Task: estimate the r²SCAN+U result for trigonal Ba2ZnCoO4 (space group #152).
Answer: unit cell volume 404.2 Å³ and number of formula units Z 3

Task: estimate the optPBE-vdW result for hexagonal Zr6PtSe2 (space group #189).
Answer: unit cell volume 184.7 Å³ and number of formula units Z 1

Q: What does DFT (r2SCAN) give for orthorhombic PtCo4Ni3 (space group #25)?
A: The unit cell volume is 90.87 Å³ and the number of formula units Z is 1.

Q: What does DFT-PBE give for cubic titanium(II) hydride?
A: The unit cell volume is 86.73 Å³ and the number of formula units Z is 4.

Task: estimate the HISS+SOC result for tetragonal Zr2AuCu (space group #123) (remark: doubtful: it relaxed to a cell whose proportions differ from the given one's by over 8%).
Answer: unit cell volume 74.35 Å³ and number of formula units Z 1

Q: What does AM05 give for tetragonal BaCaZnN2 (space group #107)?
A: The unit cell volume is 194.4 Å³, the number of formula units Z is 2 and the volume per atom is 19.44 Å³.

Task: estimate the DFT-PBE result for Y6TaNbO14 (space group C2/m).
Answer: unit cell volume 589.3 Å³, number of atoms in the cell 44 and volume per atom 13.39 Å³

Q: What does DFT-PBE give for YNiAl2Si (space group I4/mmm)?
A: The unit cell volume (Z = 4) is 333.2 Å³.

Task: estimate the DFT (r2SCAN) result for monoclinic LaBeO(BO3) (space group #14).
Answer: unit cell volume (28 atoms) 350.0 Å³

Q: What does r²SCAN+rVV10 give for cubic Er6YS8 (space group #225)?
A: The unit cell volume is 1274 Å³ and the number of atoms in the cell is 60.

Task: estimate the DFT-PBEsol result for tetragonal Zr4NbN5 (space group #139).
Answer: unit cell volume (20 atoms) 230.4 Å³ and volume per atom 11.52 Å³

Task: estimate the PET-OMat-S (machine-learned potential) result for tetragonal InP (indium monophosphide) (space group #136).
Answer: unit cell volume 223.0 Å³ and number of atoms in the cell 8